DFT results

CsMgPO4·6H2O (space group F-43m, #216) | r²SCAN | powder d_eff 0.83 pm/V | largest nonlinear optical coefficient d with fundamental and second harmonic polarised in the same direction 1.14 pm/V | refractive index 1.50 | Miller coefficient 0.426 pm/V